Simulation summary

Compound; Space group; Functional; Result; experiment
Dy2Cu2As; P63/mmc, no. 194; PET-OMat, quasi-harmonic to first order, on a structure that the potential relaxed and DFT didn't; "mean linear thermal expansion at 300 K by a learned potential 6.5 10⁻⁶/K; mean Grüneisen parameter at 300 K by a learned potential 0.82; thermal pressure coefficient at 300 K by a learned potential 1.56 MPa/K; thermal expansion along a at 300 K by a learned potential 24.2 10⁻⁶/K; thermal expansion along b at 300 K by a learned potential 24.2 10⁻⁶/K; thermal expansion along c at 300 K by a learned potential -28.7 10⁻⁶/K"; -
Zr3Nb2Sn4; P63/mcm, no. 193; a learned potential, quasi-harmonic to first order, on a structure that the potential relaxed and DFT didn't; "mean linear thermal expansion at 300 K by a learned potential 8.7 10⁻⁶/K; mean linear thermal expansion from 300 to 1000 K by a learned potential 9.0 10⁻⁶/K; mean Grüneisen parameter at 300 K by a learned potential 1.75; thermal pressure coefficient at 300 K by a learned potential 3.33 MPa/K; thermal expansion along a at 300 K by a learned potential 9.2 10⁻⁶/K; thermal expansion along b at 300 K by a learned potential 9.2 10⁻⁶/K"; -
Lu2HfO5; Cmcm; PET-OMat, quasi-harmonic to first order, on a structure that the potential relaxed and DFT didn't; "mean linear thermal expansion at 300 K by a learned potential 4.3 10⁻⁶/K; mean linear thermal expansion from 300 to 1000 K by a learned potential 5.5 10⁻⁶/K; mean Grüneisen parameter at 300 K by a learned potential 0.88; thermal pressure coefficient at 300 K by a learned potential 1.96 MPa/K; thermal expansion along a at 300 K by a learned potential 9.8 10⁻⁶/K; thermal expansion along b at 300 K by a learned potential 1.3 10⁻⁶/K"; -
Sr3Mg3CuCd2; P-62m, no. 189; a learned potential, quasi-harmonic to first order, on a structure that the potential relaxed and DFT didn't; "mean linear thermal expansion at 300 K by a learned potential 22.9 10⁻⁶/K; mean Grüneisen parameter at 300 K by a learned potential 1.50; thermal pressure coefficient at 300 K by a learned potential 2.10 MPa/K; thermal expansion along a at 300 K by a learned potential 21.4 10⁻⁶/K; thermal expansion along b at 300 K by a learned potential 21.4 10⁻⁶/K; thermal expansion along c at 300 K by a learned potential 26.0 10⁻⁶/K"; -
MgPd6PbB; F-43m, no. 216; a learned potential, quasi-harmonic to first order, on a structure that the potential relaxed and DFT didn't; "mean linear thermal expansion at 300 K by a learned potential 11.6 10⁻⁶/K; mean linear thermal expansion from 300 to 1000 K by a learned potential 12.2 10⁻⁶/K; mean Grüneisen parameter at 300 K by a learned potential 2.14; thermal pressure coefficient at 300 K by a learned potential 5.48 MPa/K; thermal expansion along a at 300 K by a learned potential 11.6 10⁻⁶/K; thermal expansion along b at 300 K by a learned potential 11.6 10⁻⁶/K"; -
lithium nitrate; R-3c, no. 167; PET-OMAD, quasi-harmonic to first order (on a structure that the potential relaxed and DFT didn't); "mean linear thermal expansion at 300 K by a learned potential 38.5 10⁻⁶/K; mean Grüneisen parameter at 300 K by a learned potential 1.60; thermal expansion along a at 300 K by a learned potential 33.5 10⁻⁶/K; thermal expansion along b at 300 K by a learned potential 33.5 10⁻⁶/K; thermal expansion along c at 300 K by a learned potential 48.5 10⁻⁶/K"; -
MoZn9; P-3m1, no. 164; a learned potential, quasi-harmonic to first order, on a structure that the potential relaxed and DFT didn't; "mean linear thermal expansion at 300 K by a learned potential 18.3 10⁻⁶/K; mean Grüneisen parameter at 300 K by a learned potential 1.98; thermal pressure coefficient at 300 K by a learned potential 5.36 MPa/K; thermal expansion along a at 300 K by a learned potential 18.0 10⁻⁶/K; thermal expansion along b at 300 K by a learned potential 18.0 10⁻⁶/K; thermal expansion along c at 300 K by a learned potential 19.0 10⁻⁶/K"; -
calcium magnesium orthosilicate olivine; -; a learned potential, quasi-harmonic to first order, on a structure that the potential relaxed and DFT didn't; "mean linear thermal expansion at 300 K by a learned potential 9.0 10⁻⁶/K; mean linear thermal expansion from 300 to 1000 K by a learned potential 10.7 10⁻⁶/K; mean Grüneisen parameter at 300 K by a learned potential 1.23; thermal pressure coefficient at 300 K by a learned potential 2.90 MPa/K; thermal expansion along a at 300 K by a learned potential 7.5 10⁻⁶/K; thermal expansion along b at 300 K by a learned potential 8.5 10⁻⁶/K"; linear thermal expansion coefficient 12.8 10⁻⁶/K (monticellite, 273 to 1473 K)
Sc4Ru7Ge6; Im-3m, no. 229; PET-OMAD, quasi-harmonic to first order, on a structure that the potential relaxed and DFT didn't; "mean linear thermal expansion at 300 K by a learned potential 9.2 10⁻⁶/K; mean linear thermal expansion from 300 to 1000 K by a learned potential 9.6 10⁻⁶/K; mean Grüneisen parameter at 300 K by a learned potential 1.79; thermal pressure coefficient at 300 K by a learned potential 4.50 MPa/K; thermal expansion along a at 300 K by a learned potential 9.2 10⁻⁶/K; thermal expansion along b at 300 K by a learned potential 9.2 10⁻⁶/K"; -
LaRhGeSi; Cmcm; PET-OMat, quasi-harmonic to first order (on a structure that the potential relaxed and DFT didn't); "mean linear thermal expansion at 300 K by a learned potential 10.1 10⁻⁶/K; mean Grüneisen parameter at 300 K by a learned potential 1.49; thermal expansion along a at 300 K by a learned potential 20.9 10⁻⁶/K; thermal expansion along b at 300 K by a learned potential 1.7 10⁻⁶/K; thermal expansion along c at 300 K by a learned potential 7.6 10⁻⁶/K"; -
Hf3Zr3IrAl2; P-62m, no. 189; PET-MAD, quasi-harmonic to first order, on a structure that the potential relaxed and DFT didn't; "mean linear thermal expansion at 300 K by a learned potential 6.1 10⁻⁶/K; mean linear thermal expansion from 300 to 1000 K by a learned potential 6.3 10⁻⁶/K; thermal expansion along a at 300 K by a learned potential 1.7 10⁻⁶/K; thermal expansion along b at 300 K by a learned potential 1.7 10⁻⁶/K"; -
NaTmPb2; P4/mmm, no. 123; PET-OMat, quasi-harmonic to first order (on a structure that the potential relaxed and DFT didn't); "mean linear thermal expansion at 300 K by a learned potential 14.1 10⁻⁶/K; thermal expansion along a at 300 K by a learned potential 36.2 10⁻⁶/K; thermal expansion along b at 300 K by a learned potential 36.2 10⁻⁶/K; thermal expansion along c at 300 K by a learned potential -29.9 10⁻⁶/K"; -
NdOs2B2; Fddd; PET-OMat, quasi-harmonic to first order (on a structure that the potential relaxed and DFT didn't); "mean linear thermal expansion at 300 K by a learned potential 5.0 10⁻⁶/K; mean linear thermal expansion from 300 to 1000 K by a learned potential 5.9 10⁻⁶/K; thermal expansion along a at 300 K by a learned potential 5.6 10⁻⁶/K; thermal expansion along b at 300 K by a learned potential 5.3 10⁻⁶/K; thermal expansion along c at 300 K by a learned potential 4.2 10⁻⁶/K"; -
CaNbN2; R-3m, no. 166; PET-OMAD, quasi-harmonic to first order (on a structure that the potential relaxed and DFT didn't); "mean linear thermal expansion at 300 K by a learned potential 8.4 10⁻⁶/K; mean linear thermal expansion from 300 to 1000 K by a learned potential 9.8 10⁻⁶/K; mean Grüneisen parameter at 300 K by a learned potential 1.74; thermal expansion along a at 300 K by a learned potential 10.7 10⁻⁶/K; thermal expansion along b at 300 K by a learned potential 10.7 10⁻⁶/K; thermal expansion along c at 300 K by a learned potential 3.9 10⁻⁶/K"; -
PrOs2B2; Fddd; PET-OMat, quasi-harmonic to first order (on a structure that the potential relaxed and DFT didn't); "mean linear thermal expansion at 300 K by a learned potential 3.1 10⁻⁶/K; mean linear thermal expansion from 300 to 1000 K by a learned potential 4.0 10⁻⁶/K; mean Grüneisen parameter at 300 K by a learned potential 0.76; thermal expansion along a at 300 K by a learned potential 11.4 10⁻⁶/K; thermal expansion along b at 300 K by a learned potential 0.4 10⁻⁶/K; thermal expansion along c at 300 K by a learned potential -2.4 10⁻⁶/K"; -
TbTa4C5; R-3m, no. 166; PET-OMat, quasi-harmonic to first order, on a structure that the potential relaxed and DFT didn't; "mean linear thermal expansion at 300 K by a learned potential 6.9 10⁻⁶/K; thermal expansion along a at 300 K by a learned potential 5.6 10⁻⁶/K; thermal expansion along b at 300 K by a learned potential 5.6 10⁻⁶/K"; -
NaMo3Te3; P63/m, no. 176; a learned potential, quasi-harmonic to first order, on a structure that the potential relaxed and DFT didn't; "mean linear thermal expansion at 300 K by a learned potential 17.0 10⁻⁶/K; mean Grüneisen parameter at 300 K by a learned potential 1.11; thermal pressure coefficient at 300 K by a learned potential 1.83 MPa/K; thermal expansion along a at 300 K by a learned potential 21.5 10⁻⁶/K; thermal expansion along b at 300 K by a learned potential 21.5 10⁻⁶/K; thermal expansion along c at 300 K by a learned potential 8.1 10⁻⁶/K"; -
Yb2Y2Sb3; I213, no. 199; a learned potential, quasi-harmonic to first order, on a structure that the potential relaxed and DFT didn't; "mean linear thermal expansion at 300 K by a learned potential 13.2 10⁻⁶/K; mean linear thermal expansion from 300 to 1000 K by a learned potential 13.4 10⁻⁶/K; mean Grüneisen parameter at 300 K by a learned potential 1.56; thermal pressure coefficient at 300 K by a learned potential 2.25 MPa/K; thermal expansion along a at 300 K by a learned potential 13.2 10⁻⁶/K; thermal expansion along b at 300 K by a learned potential 13.2 10⁻⁶/K"; -
Pt2AlNbO8; Imm2, no. 44; a learned potential, quasi-harmonic to first order, on a structure that the potential relaxed and DFT didn't; "mean linear thermal expansion at 300 K by a learned potential 3.1 10⁻⁶/K; mean linear thermal expansion from 300 to 1000 K by a learned potential 4.5 10⁻⁶/K; mean Grüneisen parameter at 300 K by a learned potential 0.82; thermal pressure coefficient at 300 K by a learned potential 2.24 MPa/K; thermal expansion along a at 300 K by a learned potential 1.8 10⁻⁶/K; thermal expansion along b at 300 K by a learned potential 4.3 10⁻⁶/K"; -
LuCo6Ni6B6; R-3m, no. 166; a learned potential, quasi-harmonic to first order, on a structure that the potential relaxed and DFT didn't; "mean linear thermal expansion at 300 K by a learned potential 8.0 10⁻⁶/K; mean linear thermal expansion from 300 to 1000 K by a learned potential 9.3 10⁻⁶/K; mean Grüneisen parameter at 300 K by a learned potential 1.48; thermal pressure coefficient at 300 K by a learned potential 5.07 MPa/K; thermal expansion along a at 300 K by a learned potential 9.4 10⁻⁶/K; thermal expansion along b at 300 K by a learned potential 9.4 10⁻⁶/K"; -
SrCu2; P6/mmm, no. 191; PET-OMAD, quasi-harmonic to first order, on a structure that the potential relaxed and DFT didn't; "mean linear thermal expansion at 300 K by a learned potential 20.5 10⁻⁶/K; thermal expansion along a at 300 K by a learned potential 16.1 10⁻⁶/K; thermal expansion along b at 300 K by a learned potential 16.1 10⁻⁶/K; thermal expansion along c at 300 K by a learned potential 29.3 10⁻⁶/K"; -
Cu4HgP2; P42/mnm, no. 136; a learned potential, quasi-harmonic to first order, on a structure that the potential relaxed and DFT didn't; "mean linear thermal expansion at 300 K by a learned potential 15.0 10⁻⁶/K; mean Grüneisen parameter at 300 K by a learned potential 1.80; thermal pressure coefficient at 300 K by a learned potential 4.84 MPa/K; thermal expansion along a at 300 K by a learned potential 11.1 10⁻⁶/K; thermal expansion along b at 300 K by a learned potential 11.1 10⁻⁶/K; thermal expansion along c at 300 K by a learned potential 22.8 10⁻⁶/K"; -
MgCu4Zn8; I4/mmm; a learned potential, quasi-harmonic to first order, on a structure that the potential relaxed and DFT didn't; "mean linear thermal expansion at 300 K by a learned potential 20.4 10⁻⁶/K; mean Grüneisen parameter at 300 K by a learned potential 2.04; thermal pressure coefficient at 300 K by a learned potential 5.69 MPa/K; thermal expansion along a at 300 K by a learned potential 19.3 10⁻⁶/K; thermal expansion along b at 300 K by a learned potential 19.3 10⁻⁶/K; thermal expansion along c at 300 K by a learned potential 22.7 10⁻⁶/K"; -
Na3TbCd2Pb2; Fmm2, no. 42; a learned potential, quasi-harmonic to first order, on a structure that the potential relaxed and DFT didn't; "mean linear thermal expansion at 300 K by a learned potential 24.9 10⁻⁶/K; mean Grüneisen parameter at 300 K by a learned potential 1.66; thermal pressure coefficient at 300 K by a learned potential 2.61 MPa/K; thermal expansion along a at 300 K by a learned potential 26.2 10⁻⁶/K; thermal expansion along b at 300 K by a learned potential 28.7 10⁻⁶/K; thermal expansion along c at 300 K by a learned potential 19.8 10⁻⁶/K"; -
CaHgSn; P-62m; PET-OMAD, quasi-harmonic to first order, on a structure that the potential relaxed and DFT didn't; "mean linear thermal expansion at 300 K by a learned potential 27.7 10⁻⁶/K; thermal expansion along a at 300 K by a learned potential 17.9 10⁻⁶/K; thermal expansion along b at 300 K by a learned potential 17.9 10⁻⁶/K; thermal expansion along c at 300 K by a learned potential 47.1 10⁻⁶/K"; -
Pd2Cu3Cd4In; P4/mmm, no. 123; a learned potential, quasi-harmonic to first order, on a structure that the potential relaxed and DFT didn't; "mean linear thermal expansion at 300 K by a learned potential 17.8 10⁻⁶/K; mean Grüneisen parameter at 300 K by a learned potential 2.34; thermal pressure coefficient at 300 K by a learned potential 5.84 MPa/K; thermal expansion along a at 300 K by a learned potential 17.4 10⁻⁶/K; thermal expansion along b at 300 K by a learned potential 17.4 10⁻⁶/K; thermal expansion along c at 300 K by a learned potential 18.6 10⁻⁶/K"; -
SrPtP2; Cmcm, no. 63; PET-OMAD, quasi-harmonic to first order (on a structure that the potential relaxed and DFT didn't); "mean linear thermal expansion at 300 K by a learned potential 12.4 10⁻⁶/K; mean Grüneisen parameter at 300 K by a learned potential 1.15; thermal expansion along a at 300 K by a learned potential -1.8 10⁻⁶/K; thermal expansion along b at 300 K by a learned potential 28.1 10⁻⁶/K; thermal expansion along c at 300 K by a learned potential 10.8 10⁻⁶/K"; -
DyWN2; C2/m, no. 12; PET-OMat, quasi-harmonic to first order (on a structure that the potential relaxed and DFT didn't); "mean linear thermal expansion at 300 K by a learned potential 5.8 10⁻⁶/K; mean linear thermal expansion from 300 to 1000 K by a learned potential 6.9 10⁻⁶/K; mean Grüneisen parameter at 300 K by a learned potential 1.48"; -
CsKBa2Bi2; P-3m1, no. 164; a learned potential, quasi-harmonic to first order, on a structure that the potential relaxed and DFT didn't; "mean linear thermal expansion at 300 K by a learned potential 15.9 10⁻⁶/K; mean Grüneisen parameter at 300 K by a learned potential 1.01; thermal pressure coefficient at 300 K by a learned potential 1.02 MPa/K; thermal expansion along a at 300 K by a learned potential 7.9 10⁻⁶/K; thermal expansion along b at 300 K by a learned potential 7.9 10⁻⁶/K; thermal expansion along c at 300 K by a learned potential 31.8 10⁻⁶/K"; -
copper(I) antimonide; P63/mmc, no. 194; a learned potential, quasi-harmonic to first order, on a structure that the potential relaxed and DFT didn't; "mean linear thermal expansion at 300 K by a learned potential 20.0 10⁻⁶/K; mean Grüneisen parameter at 300 K by a learned potential 2.49; thermal pressure coefficient at 300 K by a learned potential 6.92 MPa/K; thermal expansion along a at 300 K by a learned potential 20.8 10⁻⁶/K; thermal expansion along b at 300 K by a learned potential 20.8 10⁻⁶/K; thermal expansion along c at 300 K by a learned potential 18.4 10⁻⁶/K"; -
Sc4MgRh6Ge6; Im-3m, no. 229; PET-OMAD, quasi-harmonic to first order, on a structure that the potential relaxed and DFT didn't; "mean linear thermal expansion at 300 K by a learned potential 10.8 10⁻⁶/K; mean linear thermal expansion from 300 to 1000 K by a learned potential 11.3 10⁻⁶/K; mean Grüneisen parameter at 300 K by a learned potential 1.63; thermal pressure coefficient at 300 K by a learned potential 3.89 MPa/K; thermal expansion along a at 300 K by a learned potential 10.8 10⁻⁶/K; thermal expansion along b at 300 K by a learned potential 10.8 10⁻⁶/K"; -
Cs4MnZr2Cl12; R-3m, no. 166; a learned potential, quasi-harmonic to first order, on a structure that the potential relaxed and DFT didn't; "mean linear thermal expansion at 300 K by a learned potential 44.7 10⁻⁶/K; mean Grüneisen parameter at 300 K by a learned potential 1.55; thermal pressure coefficient at 300 K by a learned potential 2.10 MPa/K; thermal expansion along a at 300 K by a learned potential 49.3 10⁻⁶/K; thermal expansion along b at 300 K by a learned potential 49.3 10⁻⁶/K; thermal expansion along c at 300 K by a learned potential 35.5 10⁻⁶/K"; -